Calculated properties

| Crystal | Space group | Case | experiment | Theory | Remark | Result |
|---|---|---|---|---|---|---|
| β-trisilicon tetranitride | - | O_i-O_N | - | DFT-r2SCAN | the host may rearrange around O_N(-1); the host may rearrange around O_i(-2) | association energy (positive = bound) for O_N[-] + O_i[2-] → (O_N-O_i)[3-] 0.05 eV |
| ScAu2Al | Fm-3m | - | - | DFT-r2SCAN | - | relative increase in electrical resistivity with temperature at room temperature 0.34 % per K; specific electrical resistance at 77 K 9.3 micro-ohm cm; 300 K resistivity of a 8 nm line along the most conductive of the three axes 49 micro-ohm cm; current-weighted electron mean free path at room temperature 2.9 nm; Drude scattering time τ at room temperature 3.1 fs; electronic thermal conductivity κe at room temperature estimated using the Wiedemann-Franz law 18 W/m-K |
| HfZrGe2As2 | P4mm | - | - | DFT-r2SCAN | - | atomic volume 18.7 A^3/atom |
| K2Pb2Ge2O7 | P-3 | - | - | r2SCAN shifted to the HSE06 gap | - | photon energy at which the direct absorption coefficient reaches 1 μm⁻¹ 4.38 eV; calculated absorption onset relative to the band gap 0.25 eV; photon energy at which the direct absorption coefficient reaches 10 μm⁻¹ 4.58 eV; direct absorption coefficient at 589 nm 0.00 per μm; ideal solar cell efficiency for a 0.5 μm thick absorber with direct absorption only 0.0 % |
| CaMg2 | P63/mmc | - | a = 6.23, c = 10.12 Å (hexagonal, phase in as-cast multiphase Mg-Ca-Mn-Zr-Y alloy, XRD) | DFT-r2SCAN | - | cell length a 6.232 Å; c 10.083 Å |
| Cd2HgZnTe4 | P3m1 | - | - | Stillinger-Weber (force field) | - | shear modulus (VRH average) 18.55 GPa; aggregate Young's modulus Y (VRH) 49.02 GPa; C11 75.07 GPa; C12 34.83 GPa; C13 30.13 GPa; C33 71.26 GPa |
| wurtzite lanthanum mononitride | - | - | - | r2SCAN+rVV10 | - | largest eigenvalue of κ_lat (r2SCAN, phonon BTE, T = 300 K) 33.22 W/m-K |
| Ti6BiN | R-3m | - | - | DFT-r2SCAN | - | Drude plasma frequency 2.56 eV; square root of the mean-square Fermi velocity 2.45 ×10⁵ m/s; ρλ 20.1 ×10⁻¹⁶ Ω m²; ωp,min 2.26 eV; Drude plasma energy (maximum over directions) 3.08 eV; electrical resistivity times electron mean free path (ρ·λ) for transport along the best axis 13.7 ×10⁻¹⁶ Ω m² |
| PtTe5 | Cmmm | - | - | r2SCAN+rVV10 | - | atomic volume 29.8 A^3/atom |
| Ti2VGa | F-43m | - | - | DFT-r2SCAN | - | maximum local magnetic moment 2.39 μ_B; saturation magnetization 0.34 T; magnitude of the spin polarisation P at the Fermi energy 20 %; energetic preference for ferromagnetism over the lowest-lying alternative ordering 138 meV per magnetic atom |
| GaAs channel with an amorphous Ti0.8Al0.2O1.9 dielectric | - | - | - | r2SCAN with hybrid band edges | a learned potential made the glass; this method failed its lab check | valence band offset of the semiconductor with respect to the insulator 2.652 eV |
| AgCuAuSn | Pmmm | - | - | DFT-r2SCAN | - | atomic volume 17.4 A^3/atom |